DFT results

compound & symmetry & system & method & remark & result \\
\hline
Y3As2Te & P-3m1 & - & the Boltzmann equation for a metal (on r2SCAN's electron-phonon coupling, with PBEsol's spin-orbit correction) & - & r2SCAN electron mean free path at 300 K, including any spin-orbit correction 15.3 nm; phonon-limited electrical resistivity at 300 K (r2SCAN, including any spin-orbit correction) 19.93 μΩ-cm; r2SCAN resistivity of a square wire of width 8 nm at 300 K, including any spin-orbit correction 41.7 μΩ-cm; Drude momentum relaxation time of electrons at 300 K in r2SCAN, with any spin-orbit coupling correction included 21.2 fs; resistivity anisotropy ρ$_{max}$/ρ$_{min}$ (r2SCAN, with any spin-orbit correction) 2.98; electrical resistivity due to phonon scattering at 300 K in the direction of highest conductivity (r²SCAN plus any spin-orbit coupling correction) 15.52 μΩ-cm \\
InGaZnO$_4$ (IGZO) & #10 & $\mathrm{V_{Ga}}$–$\mathrm{Li_{Zn}}$ complex, ordered alloy structure & HSE06 hybrid DFT & Li_Zn–v_Ga(0) can rearrange into a lower defect; Li_Zn–v_Ga can rearrange into a lower defect; the host may rearrange around v_Ga(0); v_Ga can rearrange into a lower defect & binding energy (positive = bound) for Fermi level in the middle of the gap 0.63 eV; binding energy (positive = bound) for neutral defects 1.53 eV \\
KPaSe$_4$ & #67 & - & r2SCAN+rVV10 & - & volume 28.0 Å^3/atom \\
amorphous Ta90Pb10 oxide & - & - & r2SCAN+rVV10 & a learned potential made the glass & mean Born effective charge (BEC) on oxygen atoms -2.52 e; mean Born effective charge (BEC) on lead atoms 3.25 e; mean Born effective charge (BEC) on tantalum atoms 6.23 e \\
Sc$_4$GaSe$_2$S & #10 & - & r2SCAN meta-GGA & - & imaginary part of the interband dielectric function at 3 eV 7.0; imaginary part of the interband dielectric function at 5 eV 6.9 \\
h-boron nitride & #194 & $\mathrm{N_{B}}$ defect & r2SCAN+rVV10 with HSE06 band edges & further charges may be stable; The perfect crystal gains by a distortion that a defect or a carrier set off in another calculation, so it is probably unstable at 0 K, and these numbers are for the undistorted form & free-to-bound emission linewidth at 300 K (electron capture in charge state +1) 0.69 eV \\
CrTa$_2$SeS$_5$ & #8 & - & r2SCAN+rVV10 & - & shear modulus 26.8 GPa; Young's modulus E 67.3 GPa; Poisson's ratio (μ) 0.26; crystal density 6.17 g/cm^3; bulk modulus (K) 34.8 GPa; elastic anisotropy index Aᵁ 4.8 \\
K$_3$CuMg$_2$Cl$_9$ & #12 & - & r2SCAN shifted to the HSE06 gap & - & theoretical absorption onset energy minus bandgap 0.66 eV; photon energy at which the direct absorption coefficient reaches 10 μm⁻¹ 3.09 eV; direct absorption coefficient at 589 nm 0.00 per μm; η$_{max}$ of an ideal 0.5 μm thick solar cell (direct transitions only) 5.6 % \\
Rb$_2$CuPu$_3$O$_{12}$ & #2 & - & HSE06 hybrid DFT & - & theoretical energy band gap 2.36 eV \\
ScRu$_5$Ga$_4$ & #123 & - & r2SCAN meta-GGA & - & log-log slope of magnetic moment versus volume 24.1; bulk modulus (K) 202 GPa \\
Ta2Ni3Pd4 & C2/m & - & r2SCAN meta-GGA & - & tantalum electric field gradient (V$_{zz}$) 5.36 ×10²¹ V/m²; EFG asymmetry (Ta) 0.47; magnitude of the Ta quadrupole coupling constant 411 MHz; frequency of the uppermost Ta NQR line 85.9 MHz \\
Sc$_2$ZnSe & #63 & - & r2SCAN meta-GGA & - & imaginary part of the interband dielectric function at 0.5 eV 53; imaginary part of the interband dielectric function at 0.75 eV 48; imaginary part of the interband dielectric function at 1 eV 28; imaginary part of the interband dielectric function at 1.25 eV 19; imaginary part of the interband dielectric function at 1.5 eV 15; imaginary part of the interband dielectric function at 2 eV 8.2 \\